{"compound": "sodium bismuth tungstate", "space_group": "P-1", "method": "r2SCAN meta-GGA", "net magnetic moment [μB/formula unit]": 0.00}
{"compound": "TlInBr2", "space_group": "Amm2", "method": "r2SCAN meta-GGA", "net magnetic moment [μB/formula unit]": 0.00}
{"compound": "Y3N", "space_group": "P6_3/mcm", "method": "r2SCAN meta-GGA", "net magnetic moment [μB/formula unit]": 1.73}
{"compound": "Zr4CuP5", "space_group": "P2/m", "method": "r2SCAN meta-GGA", "net magnetic moment [μB/formula unit]": 0.00}